Simulation summary

Crystal & Symmetry & Case & lab value & Theory & Remark & Result \\
\hline
CaYIn4O8 & R3m & - & - & r²SCAN & - & E$_{hull}$ 99 meV/atom; E$_{coh}$ per atom 5.03 eV/atom; D(E$_F$) 0.11 per eV per atom; band-structure Sommerfeld coefficient γ$_{band}$ 3.5 mJ/(mol K²); density 5.81 g cm⁻³ \\
cubic RhCoNb$_6$ & No. 200 & - & - & PBEsol+DMFT & - & linear specific heat coefficient γ 19.472 mJ/(mol K²) \\
Si$_{0.65}$Y$_{0.27}$Al$_{0.08}$O$_x$N$_y$ glass (N/(N+O) = 0.2) & - & - & - & r2SCAN+rVV10 & a learned potential made the glass & phonon contribution to the entropy at room temperature 1.82 k_B per atom; E$_{ZPE}$ 93.8 meV/atom \\
Sr4Dy2NiAl2O11 & C2/m & - & - & r2SCAN, quasi-harmonic to first order, at constant pressure, with the electrons' part, if any & - & heat capacity at constant pressure at room temperature (r2SCAN) 404 J/(mol K) \\
CaFeSi & P4/nmm & - & - & r²SCAN & - & E$_{hull}$ 50 meV/atom; E$_{coh}$ per atom 4.17 eV/atom; D(E$_F$) 0.09 per eV per atom; band-structure Sommerfeld coefficient γ$_{band}$ 0.66 mJ/(mol K²); density 3.57 g cm⁻³ \\
cubic Rh$_2$Ca$_2$O$_7$ & No. 227 & - & - & r²SCAN & - & E$_{hull}$ 52 meV/atom; E$_{coh}$ per atom 4.87 eV/atom; D(E$_F$) 0.47 per eV per atom; band-structure Sommerfeld coefficient γ$_{band}$ 12.2 mJ/(mol K²); density 5.02 g cm⁻³ \\
Ca2CuZn3Al4 & P-4m2 & - & - & r²SCAN & - & E$_{hull}$ 62 meV/atom; E$_{coh}$ per atom 2.97 eV/atom; D(E$_F$) 0.35 per eV per atom; band-structure Sommerfeld coefficient γ$_{band}$ 8.3 mJ/(mol K²); density 3.94 g cm⁻³ \\
NbOBr2 & C2 & - & - & r2SCAN+rVV10 & - & molar heat capacity at constant volume at 50 K 27.6 J/(mol K); molar heat capacity at constant volume at 100 K 57.2 J/(mol K); molar heat capacity at constant volume at 200 K 80.8 J/(mol K); molar heat capacity at constant volume at 298 K 88.8 J/(mol K); molar heat capacity at constant volume at 600 K 96.4 J/(mol K); molar heat capacity at constant volume at 1000 K 98.4 J/(mol K) \\
Nb & - & under uniaxial strain of +0.75% in the [001] direction & unstrained Nb (Im-3m): Sommerfeld coefficient = 7.8 mJ/(mol K²) (normal state, low-temperature specific heat) & PBEsol+DMFT & - & linear specific heat coefficient γ 3.886 mJ/(mol K²) \\
tetragonal Ga$_2$Co$_2$Sr & No. 129 & (100) slab, 6.2 Å thick film & - & PBEsol+DMFT & - & linear specific heat coefficient γ 18.330 mJ/(mol K²) \\
AgB3O5 & Pna21 & - & - & r²SCAN & - & molar heat capacity at constant volume at 50 K 20.7 J/(mol K); molar heat capacity at constant volume at 100 K 44.1 J/(mol K); molar heat capacity at constant volume at 200 K 85.5 J/(mol K); molar heat capacity at constant volume at 298 K 119.7 J/(mol K); molar heat capacity at constant volume at 600 K 180.0 J/(mol K); molar heat capacity at constant volume at 1000 K 205.2 J/(mol K) \\
CuAgAl2Te4 & I-4 & - & - & PET-OMAD-S (machine-learned potential) & - & linear CTE α$_{avg}$ (300 K) 6.758 ×10⁻⁶ K⁻¹; mean Gruneisen parameter ⟨γ⟩ (300 K) 0.763; isobaric heat capacity at room temperature 189.20 J/(mol K); S_298.15 320.56 J/(mol K) \\